Formula & Symmetry & Method & Remark & Adsorption energy of CO calculated with the RPBE functional [eV] \\
\hline
SrHg2In(010) surface & Cmcm & RPBE & relaxed again to a volume 14% larger than its try's & -0.28 \\